Calculated properties

We ran r2SCAN on Zn5Ca4Sr in P4/mmm and found that its ΔE_hull is 35 meV per atom, its E_coh is 1.96 eV per atom, its Fermi-level density of states is 0.61 per eV per atom, its unrenormalised electronic heat capacity coefficient is 14.5 mJ/(mol K²) and its crystallographic density D_x is 3.77 g/cm³.

We ran r2SCAN on Pt2DySi2 in P4/nmm (remark: 4f levels left out) and found that its ΔE_hull is 0.0 meV per atom, its Fermi-level density of states is 0.44 per eV per atom, its unrenormalised electronic heat capacity coefficient is 5.20 mJ/(mol K²), its crystallographic density D_x is 11.84 g/cm³ and its heat of formation with spin-orbit effects included is -1.144 eV per atom.

We ran r2SCAN on Pt14CoV in P4/mmm and found that its ΔE_hull is 20 meV per atom, its E_coh is 5.74 eV per atom, its Fermi-level density of states is 1.16 per eV per atom, its unrenormalised electronic heat capacity coefficient is 43.7 mJ/(mol K²), its crystallographic density D_x is 19.73 g/cm³ and its heat of formation with spin-orbit effects included is -0.172 eV per atom.

When AlAgCa2 in P21/m is calculated with r2SCAN, the ΔE_hull is 60 meV per atom, the E_coh is 2.90 eV per atom, the Fermi-level density of states is 0.62 per eV per atom, the unrenormalised electronic heat capacity coefficient is 5.84 mJ/(mol K²) and the crystallographic density D_x is 3.20 g/cm³.

When Ni14MoW in P4/mmm is calculated with r2SCAN, the ΔE_hull is 43 meV per atom, the E_coh is 4.91 eV per atom, the Fermi-level density of states is 0.85 per eV per atom, the unrenormalised electronic heat capacity coefficient is 32.0 mJ/(mol K²), the crystallographic density D_x is 10.35 g/cm³ and the heat of formation with spin-orbit effects included is 0.011 eV per atom.

We ran r2SCAN on CaYGa in Pnma and found that its ΔE_hull is 21 meV per atom, its E_coh is 3.50 eV per atom, its Fermi-level density of states is 0.08 per eV per atom, its unrenormalised electronic heat capacity coefficient is 0.57 mJ/(mol K²) and its crystallographic density D_x is 4.08 g/cm³.

When Co9MgSc2 in R-3m is calculated with r2SCAN, the ΔE_hull is 51 meV per atom, the E_coh is 4.46 eV per atom, the Fermi-level density of states is 0.78 per eV per atom, the unrenormalised electronic heat capacity coefficient is 22.1 mJ/(mol K²) and the crystallographic density D_x is 6.72 g/cm³.

When Bi2MgEuBa in Cmc21 is calculated with r2SCAN+rVV10, the ΔE_hull is 0.0 meV per atom, the E_coh is 3.32 eV per atom, the Fermi-level density of states is 0.07 per eV per atom, the unrenormalised electronic heat capacity coefficient is 0.80 mJ/(mol K²), the crystallographic density D_x is 6.81 g/cm³ and the heat of formation with spin-orbit effects included is -0.992 eV per atom.